Task: estimate the r2SCAN meta-GGA result for KS₄SiYb [P2₁, no. 4] (evaluated at temperature T = 600 K).
Answer: frequency below which heat is carried in 100 nm grains (50%) 33 cm-1 and frequency below which heat is carried in 100 nm grains (90%) 69 cm-1

Task: estimate the r2SCAN meta-GGA result for Eu₂F₈Rb [C2/m, no. 12] (evaluated at temperature T = 300 K).
Answer: frequency below which heat is carried in 100 nm grains (50%) 58 cm-1 and frequency below which heat is carried in 100 nm grains (90%) 194 cm-1